DFT results

r2SCAN run on orthorhombic Au2Ca7Pt2 in No. 44 finished: shear modulus = 16.8 GPa, Young's modulus E = 44.8 GPa, transverse contraction ratio = 0.33, calculated density = 5.93 g cm⁻³, bulk modulus = 44.3 GPa, Ranganathan–Ostoja-Starzewski anisotropy index = 0.85
r2SCAN run on cubic Al6GeW in No. 200 finished: shear modulus = 100 GPa, Young's modulus E = 237 GPa
r2SCAN run on trigonal AsCdSb in No. 156 finished: minimum optical phonon frequency ω_min at the Γ point (imaginary modes negative) = 88.67 cm⁻¹
r2SCAN run on fluorite-type calcium fluoride, interstitial Cu diffusion, q = +1 (remark: this method missed its lab check) finished: migration energy for three-dimensional diffusion = 1.43 eV